According to r2SCAN shifted to the HSE06 gap + SOC, Ba2BiAlSe5 (Cmc21) has a theoretical absorption edge offset above E_g of 0.19 eV, a photon energy hν at the 10 per micron onset of direct absorption of 2.39 eV, an absorption coefficient at 589 nm from direct transitions of 1.6 per μm and a maximum theoretical PV efficiency for a 0.5-micrometer-thick absorber (direct absorption only) of 18.6 %.
According to r2SCAN+rVV10 shifted to the HSE06 gap, silver scandium telluride (AgScTe2) (R3m) has a theoretical absorption edge offset above E_g of 0.89 eV, a photon energy hν at the 10 per micron onset of direct absorption of 2.06 eV, an absorption coefficient at 589 nm from direct transitions of 14 per μm and a maximum theoretical PV efficiency for a 0.5-micrometer-thick absorber (direct absorption only) of 10.8 %.
According to r2SCAN+U+rVV10 shifted to the HSE06 gap, rubidium sodium iron iodide (RbNaFe2I8) (P-3) has a theoretical absorption edge offset above E_g of 0.07 eV, a photon energy hν at the 10 per micron onset of direct absorption of 2.53 eV, an absorption coefficient at 589 nm from direct transitions of 0.00 per μm and a maximum theoretical PV efficiency for a 0.5-micrometer-thick absorber (direct absorption only) of 14.1 %.
At the r2SCAN+rVV10 shifted to the HSE06 gap level, indium gallium iodide (InGa2I3) (I4/mmm) shows a theoretical absorption edge offset above E_g of 0.16 eV, a photon energy hν at the 10 per micron onset of direct absorption of 2.53 eV, an absorption coefficient at 589 nm from direct transitions of 3.4 per μm and a maximum theoretical PV efficiency for a 0.5-micrometer-thick absorber (direct absorption only) of 26.9 %.
At the r2SCAN+rVV10 shifted to the HSE06 gap level, NaAg2GeF8 (P2/m) shows a theoretical absorption edge offset above E_g of 0.02 eV, a photon energy hν at the 10 per micron onset of direct absorption of 1.28 eV and an absorption coefficient at 589 nm from direct transitions of 1.7 per μm.
At the r2SCAN shifted to the HSE06 gap level, Ba(O2)2 (C2) shows a theoretical absorption edge offset above E_g of 0.03 eV, a photon energy hν at the 10 per micron onset of direct absorption of 2.60 eV, an absorption coefficient at 589 nm from direct transitions of 0.00 per μm and a maximum theoretical PV efficiency for a 0.5-micrometer-thick absorber (direct absorption only) of 14.6 %.
At the r2SCAN shifted to the HSE06 gap level, CsRb3Mg2Pb2 intermetallic (Pm) shows a theoretical absorption edge offset above E_g of 0.52 eV, a photon energy hν at the 10 per micron onset of direct absorption of 1.34 eV, an absorption coefficient at 589 nm from direct transitions of 71 per μm and a maximum theoretical PV efficiency for a 0.5-micrometer-thick absorber (direct absorption only) of 0.4 %.
According to r2SCAN shifted to the HSE06 gap, DyZnPO (R-3m) (remark: 4f levels left out) has a theoretical absorption edge offset above E_g of 0.76 eV, a photon energy hν at the 10 per micron onset of direct absorption of 3.39 eV, an absorption coefficient at 589 nm from direct transitions of 0.057 per μm and a maximum theoretical PV efficiency for a 0.5-micrometer-thick absorber (direct absorption only) of 8.5 %.
At the r2SCAN shifted to the HSE06 gap level, indium antimonate (Cmmm) shows a theoretical absorption edge offset above E_g of 0.77 eV, a photon energy hν at the 10 per micron onset of direct absorption of 4.31 eV, an absorption coefficient at 589 nm from direct transitions of 0.00 per μm and a maximum theoretical PV efficiency for a 0.5-micrometer-thick absorber (direct absorption only) of 2.1 %.
At the r2SCAN+rVV10 shifted to the HSE06 gap level, francium niobium sulfide (FrNbS4) (C2/c) shows a theoretical absorption edge offset above E_g of 0.07 eV, a photon energy hν at the 10 per micron onset of direct absorption of 2.07 eV, an absorption coefficient at 589 nm from direct transitions of 12 per μm and a maximum theoretical PV efficiency for a 0.5-micrometer-thick absorber (direct absorption only) of 27.0 %.
According to r2SCAN shifted to the HSE06 gap, KPuGeO5 (C2/c) has a theoretical absorption edge offset above E_g of 0.18 eV, a photon energy hν at the 10 per micron onset of direct absorption of 2.97 eV, an absorption coefficient at 589 nm from direct transitions of 0.00 per μm and a maximum theoretical PV efficiency for a 0.5-micrometer-thick absorber (direct absorption only) of 13.0 %.
According to r2SCAN+rVV10 shifted to the HSE06 gap, Hg3K2Ge2Se8 (Aea2) has a theoretical absorption edge offset above E_g of 0.84 eV, a photon energy hν at the 10 per micron onset of direct absorption of 2.90 eV, an absorption coefficient at 589 nm from direct transitions of 0.00 per μm and a maximum theoretical PV efficiency for a 0.5-micrometer-thick absorber (direct absorption only) of 8.4 %.